Calculated properties

With r2SCAN meta-GGA, we obtain for KH₂PO₃S (space group Cm) a most intense Raman peak of 640 cm⁻¹, an area percentage of the strongest Raman peak of 23, a Raman efficiency (strongest line) of 56 ×10⁻⁹ per cm per sr, a Raman efficiency (total) of 240 ×10⁻⁹ per cm per sr and an average electronic dielectric constant of 2.62.